First-principles data

When monoclinic Nb6C5 [C2/m] is calculated with DFT (r2SCAN), the states at the Fermi level per eV per atom of its element (Nb 4d) is 0.55 and the states at the Fermi level per eV per atom of its element (C 2p) is 0.11.

When the FeNb3S6(10-10) surface [P6322] (terminated by Nb2S4 over FeNb2S4) is calculated with DFT (r2SCAN), the work function is 4.45 eV.

When BaIn2 [P6/mmm] is calculated with hybrid DFT (HSE06), the elastic Debye temperature is 194.3 K.

We ran DD-RSH-CAM on Sn on Bi's site in Bi3InO6 [R-3] and found that its transition level above valence band (+1/-1) is 2.67 eV and its transition level below conduction band (+1/-1) is 1.33 eV.

When Ba2GaGeN [P21/m] is calculated with hybrid DFT (HSE06), the mean electron effective mass is 0.47 m_e.

When Ba2MnO4 [I4/mmm] is calculated with r²SCAN+U, the calculated band gap is 0.71 eV.

We ran DFT (r2SCAN) on ZrNbAl [I4/mmm] (remark: elastically unstable) and found that its elastic constant (C11) is 148 GPa, its elastic constant (C12) is 155 GPa, its elastic constant (C13) is 76.5 GPa, its elastic constant (C33) is 247 GPa, its elastic constant (C44) is 64.3 GPa and its elastic constant (C66) is 101 GPa.

When the YScAs(100) surface [P4/nmm] (film thickness 4.1 Å) is calculated with DFT (r2SCAN), the density of states within about 0.2 eV of the Fermi level is 1.311 states/eV per atom.

We ran r²SCAN+rVV10 on BiPtO4 [P1] and found that its energy above competing phases is 64 meV/atom and its cohesive energy is 4.28 eV/atom.

When Y2PtAu3Ga4 [P-4m2] is calculated with DFT (r2SCAN), the states at Fermi level with spin-orbit coupling is 0.45 per eV per atom.

We ran HSE06 + spin-orbit coupling on hole carriers in Ag2SiSe3 [P21/c] and found that its Seebeck coefficient at 900 K (doping 1e+18 per cm³) is 735 μV/K, its Seebeck coefficient at 900 K (doping 1e+19 per cm³) is 537 μV/K, its Seebeck coefficient at 900 K (doping 1e+20 per cm³) is 339 μV/K and its Seebeck coefficient at 900 K (doping 1e+21 per cm³) is 148 μV/K.

We ran DFT (r2SCAN) on Sr2LaSbO6 [P21/c] (300 K) and found that its median free path (heat carriers) is 23 nm, its median speed (heat carriers) is 2.8 km/s and its median lifetime (heat carriers) is 6.2 ps.

When MgAlCrS4 [Imma] is calculated with r²SCAN + spin-orbit coupling, the magnetic anisotropy constant is 0.023 MJ/m³ and the magnetic anisotropy energy is 0.019 meV per magnetic atom.

We ran DFT (r2SCAN) on MgRu2Ga2 [P4/mbm] and found that its elastic constant (C11) is 238 GPa, its elastic constant (C12) is 131 GPa, its elastic constant (C13) is 110 GPa, its elastic constant (C33) is 315 GPa, its elastic constant (C44) is 102 GPa and its elastic constant (C66) is 66.3 GPa.

When EuRuRhGe2 [I-4m2] is calculated with DFT (r2SCAN), the electrons per atom (filled shells, Eu 5d) is 1.7, the band centre from the Fermi level (filled shells, Eu 5d) is -3.42 eV, the electrons per atom (filled shells, Eu 4f) is 6.8, the band centre from the Fermi level (filled shells, Eu 4f) is -0.37 eV, the electrons per atom (filled shells, Ru 4d) is 7.5 and the band centre from the Fermi level (filled shells, Ru 4d) is -2.26 eV.

When substitutional Ta on the Ti site (Ta_Ti) in HfTiSe3Te [P21/m] (on 1 of 4 sublattice sites) is calculated with vdW-DF-cx (remark: doubtful: it includes the strain energy of another functional's geometry), the substitution energy is 1.29 eV.

We ran DFT (r2SCAN) on HfTiSnO6 [P42nm] (600 K) and found that its median free path (heat carriers) is 13 nm, its median speed (heat carriers) is 3.4 km/s and its median lifetime (heat carriers) is 3.4 ps.

We ran r²SCAN+rVV10 on C6H6KNaO7 [P-1] and found that its formation energy is -1.01 eV/atom.

When Sr3GeO [Imma] is calculated with HSE06 + spin-orbit coupling, the undoped Seebeck coefficient (c, 300 K) is 159 μV/K, the undoped Seebeck coefficient (c, 600 K) is 28 μV/K and the undoped Seebeck coefficient (c, 900 K) is 6 μV/K.

We ran DFT (r2SCAN) on LuAgO2 [P63/mmc] and found that its electrons per atom (filled shells, O 2p) is 5.0 and its band centre from the valence band top (filled shells, O 2p) is -2.76 eV.

We ran DFT (r2SCAN) on ZrCo6Ge6 [Immm] and found that its formation energy is -0.18 eV/atom.

Measurements on RbOH (P21/m) find a density of 3.203 g/cm³ (284 K). We ran DFT (r2SCAN) on RbOH [Cmc21] and found that its energy above hull is 0.0 meV/atom, its cohesive energy is 3.38 eV/atom and its density is 3.61 g/cm³.

When Hf2Rh3Sn [P-3m1] is calculated with DFT (r2SCAN), the colour CIELAB (L*) is 69, the colour CIELAB (a*) is 5, the colour CIELAB (b*) is -1 and the colour CIELAB (C*) is 5.

Measurements on CuAlTe2 (I-42d) find a refractive index of 3.3 (chalcopyrite). We ran HSEsol, of the electrons alone, at long wavelengths on CuAlTe2 [I-42d] and found that its birefringence is 0.005 and its refractive index is 2.799.